Calculated properties

r²SCAN gives Ca3Ti3Cu4 (Imma) a volume of the unit cell of 1686 Å³ and a number of formula units Z of 8.

r²SCAN gives monoclinic LiYO2 (P21/c) a volume of the unit cell (Z = 4) of 207.5 Å³.

vdW-DF3-opt2 gives monazite cerium orthophosphate a volume of the unit cell (Z = 4) of 300.2 Å³.

PBE gives Cu1 Mn2 Ni1 Ti8 (P4/mmm) a volume of the unit cell (12 atoms) of 177.1 Å³ and a volume per atom of 14.76 Å³.

r²SCAN gives Ba1 Cu1 Er1 S3 (Cmcm) a volume of the unit cell of 546.2 Å³, a number of formula units Z of 4 and a volume per atom of 22.76 Å³.

PET-MAD-S 1.6 (machine-learned potential) predicts that cubic BaTiO3 (Pm-3m) has a volume of the unit cell of 63.69 Å³ and a number of atoms in the cell of 5.

r²SCAN gives Fe4GeSi4 (P4mm) a volume of the unit cell of 100.2 Å³, a number of atoms in the cell of 9 and a volume per atom of 11.13 Å³.

r²SCAN predicts that AgAlS2 (silver aluminum disulfide) (Amm2) has a volume of the unit cell (32 atoms) of 676.2 Å³.

MACE-MPA-0 (machine-learned potential) predicts that As3 Ir4 Sb1 Te4 (Cm) has a volume of the unit cell (24 atoms) of 520.1 Å³.

PET-OMAD-S (machine-learned potential) gives As2 Pd2 Sr1 (I4/mmm) a volume of the unit cell (Z = 2) of 194.7 Å³ and a volume per atom of 19.47 Å³.

PET-OMat-S (machine-learned potential) gives Cr1 N2 W1 (P3m1) a volume of the unit cell (Z = 2) of 74.97 Å³.

r²SCAN predicts that La1 Na2 Sc1 Te4 (P2/m) has a volume of the unit cell (8 atoms) of 256.6 Å³.

LDA predicts that As1 Ni1 Se1 (Pmn2_1) has a volume of the unit cell of 97.50 Å³ and a number of formula units Z of 2.

SevenNet-l3i5 (machine-learned potential) predicts that Cd1 In8 Pt1 (C222) has a volume of the unit cell (20 atoms) of 520.1 Å³.

PBEsol predicts that Ge6 Si5 Sn1 (P3m1) has a volume of the unit cell of 268.7 Å³ and a number of atoms in the cell of 12.

r²SCAN gives Al1 Ga5 N3 P3 (P3m1) a volume of the unit cell (Z = 1) of 185.3 Å³.

SevenNet-0 (machine-learned potential) gives Al3 As3 Ga1 Sb1 (Ima2) a volume of the unit cell of 801.6 Å³ and a number of formula units Z of 4.

r²SCAN gives Ag1 Au1 Hf1 Zn1 (F-43m) a volume of the unit cell (16 atoms) of 277.0 Å³.

LDA predicts that rocksalt caesium iodide has a volume of the unit cell of 420.1 Å³, a number of formula units Z of 4 and a volume per atom of 52.51 Å³.

PBEsol gives Au1 Ga1 Se2 (P3m1) a volume of the unit cell (Z = 1) of 100.2 Å³.

PBEsol gives Ru2 Sb1 Sc1 (Fm-3m) a volume of the unit cell of 251.0 Å³ and a number of atoms in the cell of 16.

r²SCAN gives Ba1 La1 P2 Pd2 (P2_1) a volume of the unit cell (12 atoms) of 274.6 Å³ and a volume per atom of 22.88 Å³.

PBEsol predicts that Be2 P3 Sb1 Si2 (C2) has a volume of the unit cell of 290.1 Å³ and a number of formula units Z of 2.

SevenNet-l3i5 (machine-learned potential) gives As2 Au2 Sr1 (P4/nmm) a volume of the unit cell of 229.0 Å³ and a number of atoms in the cell of 10.

MACE-MPA-0 (machine-learned potential) gives As3 B2 Ga1 (P3m1) a volume of the unit cell (6 atoms) of 100.2 Å³.

r²SCAN+rVV10 gives Ag1 Au2 Bi1 O1 (P4/nmm) a volume of the unit cell (Z = 2) of 172.3 Å³ and a volume per atom of 17.23 Å³.

r²SCAN+rVV10 predicts that Bi1 Ge1 Te3 (R-3) has a volume of the unit cell (hexagonal axes) of 1017 Å³ and a number of formula units Z of 6.

r²SCAN gives Ge2 O1 Sc2 Y2 (I4/mmm) a volume of the unit cell (Z = 2) of 277.3 Å³.

rev-vdW-DF2 gives GeSe (germanium(II) selenide) (P6_3mc) a volume of the unit cell of 114.2 Å³ and a number of formula units Z of 2.

r²SCAN+D3(BJ) predicts that Li1 P1 Se2 (C2/m) has a volume of the unit cell (Z = 4) of 333.3 Å³.

PBEsol predicts that C4 Si3 Ta1 (Amm2) has a volume of the unit cell of 181.4 Å³ and a number of atoms in the cell of 16.

r²SCAN+U predicts that F7 Fe2 Rb1 (Ima2) has a volume of the unit cell (Z = 4) of 583.2 Å³.